Formula, Space group, Functional, ε_2^inter(0.5 eV), ε_2^inter(0.75 eV), ε_2^inter(1 eV), ε_2^inter(1.25 eV), ε_2^inter(1.5 eV), ε_2^inter(2 eV)
hexagonal Sn₂Al₃PdY₃, No. 189, r²SCAN, 29, 14, 19, 21, 27, 18